crystal & symmetry & system & theory & peak figure of merit with holes at 600 K for the lattice scaled from 300 K \\
\hline
sodium copper antimonide Na2CuSb & Cmcm, No. 63 & temperature: 300 & derived from AMSET without the carriers' screening of phonons (r²SCAN's bands fitted to HSE06's, with spin-orbit coupling), and from the phonons' Boltzmann equation (r²SCAN+rVV10) & 0.44 \\
Cu3HgZn2GaSiTe8 & P-4, No. 81 & temperature: 300 & derived from AMSET without the carriers' screening of phonons (r²SCAN's bands fitted to HSE06's, with spin-orbit coupling), and from the phonons' Boltzmann equation (r²SCAN) & 0.62 \\